tetragonal MgCo2B2 (I4/mmm)
functional: r2SCAN, harmonic
ratio of the lowest phonon gap's upper edge to its lower (1 if there is no gap) by r2SCAN: 1.31
zero-point energy by r2SCAN: 69.1 meV per atom
vibrational entropy at 298 K by r2SCAN: 81.0 J/(mol K)

hexagonal HfTe (P-6m2), element: Te
functional: r2SCAN+rVV10, harmonic
ratio of the lowest phonon gap's upper edge to its lower (1 if there is no gap) by r2SCAN: 1
zero-point energy by r2SCAN: 25.1 meV per atom
vibrational entropy at 298 K by r2SCAN: 75.4 J/(mol K)
mean frequency of Te's vibrations by r2SCAN: 150 cm⁻¹
mean force constant of Te by r2SCAN: 182 N/m
root-mean-square displacement of Te along one axis at 0 K by r2SCAN: 0.0316 Å

Th3Ti2N6 (I4/mmm)
functional: r2SCAN, harmonic
ratio of the lowest phonon gap's upper edge to its lower (1 if there is no gap) by r2SCAN: 1.04
zero-point energy by r2SCAN: 57.5 meV per atom
vibrational entropy at 298 K by r2SCAN: 265 J/(mol K)

monoclinic Rh3Te4 (C2/m), element: Te
functional: r2SCAN+rVV10, harmonic
ratio of the lowest phonon gap's upper edge to its lower (1 if there is no gap) by r2SCAN: 1
zero-point energy by r2SCAN: 24.7 meV per atom
vibrational entropy at 298 K by r2SCAN: 268.1 J/(mol K)
mean frequency of Te's vibrations by r2SCAN: 129 cm⁻¹
mean force constant of Te by r2SCAN: 141 N/m
root-mean-square displacement of Te along one axis at 0 K by r2SCAN: 0.0348 Å

Ag2GaTe2Br (I-4m2), element: Ag
functional: r2SCAN, harmonic
ratio of the lowest phonon gap's upper edge to its lower (1 if there is no gap) by r2SCAN: 1.1
zero-point energy by r2SCAN: 18.9 meV per atom
vibrational entropy at 298 K by r2SCAN: 295.8 J/(mol K)
mean frequency of Ag's vibrations by r2SCAN: 70 cm⁻¹
mean force constant of Ag by r2SCAN: 45 N/m

Mg5N2TeCl2 (I4/mmm)
functional: r2SCAN+rVV10, harmonic
ratio of the lowest phonon gap's upper edge to its lower (1 if there is no gap) by r2SCAN: 1
zero-point energy by r2SCAN: 50.2 meV per atom
vibrational entropy at 298 K by r2SCAN: 247 J/(mol K)

orthorhombic Cs2PdPt2S4 (Fmmm)
functional: r2SCAN+rVV10, harmonic
ratio of the lowest phonon gap's upper edge to its lower (1 if there is no gap) by r2SCAN: 1.32
zero-point energy by r2SCAN: 32.5 meV per atom
vibrational entropy at 298 K by r2SCAN: 333.0 J/(mol K)

trigonal BaCa2As2 (P-3m1)
functional: r2SCAN+rVV10, harmonic
ratio of the lowest phonon gap's upper edge to its lower (1 if there is no gap) by r2SCAN: 1
zero-point energy by r2SCAN: 25.4 meV per atom
vibrational entropy at 298 K by r2SCAN: 192.5 J/(mol K)

trigonal MgGa2As2S4 (P-3m1)
functional: r2SCAN+rVV10, harmonic
ratio of the lowest phonon gap's upper edge to its lower (1 if there is no gap) by r2SCAN: 1.11
zero-point energy by r2SCAN: 41.0 meV per atom
vibrational entropy at 298 K by r2SCAN: 261.0 J/(mol K)

PbO (Pmn21)
functional: r2SCAN+rVV10, harmonic
ratio of the lowest phonon gap's upper edge to its lower (1 if there is no gap) by r2SCAN: 1
zero-point energy by r2SCAN: 38.0 meV per atom
vibrational entropy at 298 K by r2SCAN: 69.6 J/(mol K)
measured: PbO (litharge (red), P4/nmm): standard entropy = 66.5 J/(mol K) (298.15 K)

MnP-type nickel monosilicide (NiSi) (Pnma)
functional: r2SCAN, harmonic
ratio of the lowest phonon gap's upper edge to its lower (1 if there is no gap) by r2SCAN: 1
zero-point energy by r2SCAN: 49.0 meV per atom
vibrational entropy at 298 K by r2SCAN: 45.0 J/(mol K)
measured: standard entropy = 44.4 J/(mol K) (298 K)

orthorhombic lutetium orthotantalate (LuTaO4) (Pnna)
functional: r2SCAN, harmonic
ratio of the lowest phonon gap's upper edge to its lower (1 if there is no gap) by r2SCAN: 1
zero-point energy by r2SCAN: 67.6 meV per atom
vibrational entropy at 298 K by r2SCAN: 121.2 J/(mol K)

hexagonal ScNi2Al3 (P6/mmm), element: Sc
functional: r2SCAN, harmonic
ratio of the lowest phonon gap's upper edge to its lower (1 if there is no gap) by r2SCAN: 1
zero-point energy by r2SCAN: 44.4 meV per atom
vibrational entropy at 298 K by r2SCAN: 151.2 J/(mol K)
mean frequency of Sc's vibrations by r2SCAN: 166 cm⁻¹
mean force constant of Sc by r2SCAN: 80 N/m
root-mean-square displacement of Sc along one axis at 0 K by r2SCAN: 0.0499 Å

L21 LaCu2In
functional: r2SCAN, harmonic
ratio of the lowest phonon gap's upper edge to its lower (1 if there is no gap) by r2SCAN: 1.24
zero-point energy by r2SCAN: 17.9 meV per atom
vibrational entropy at 298 K by r2SCAN: 186.4 J/(mol K)

ThTe (Pm-3m)
functional: r2SCAN, harmonic
ratio of the lowest phonon gap's upper edge to its lower (1 if there is no gap) by r2SCAN: 1
zero-point energy by r2SCAN: 18.3 meV per atom
vibrational entropy at 298 K by r2SCAN: 88.8 J/(mol K)

orthorhombic TlInF4 (Cmcm)
functional: r2SCAN, harmonic
ratio of the lowest phonon gap's upper edge to its lower (1 if there is no gap) by r2SCAN: 1.34
zero-point energy by r2SCAN: 38.0 meV per atom
vibrational entropy at 298 K by r2SCAN: 208.2 J/(mol K)
harmonic heat capacity at 298 K by r2SCAN: 133.8 J/(mol K)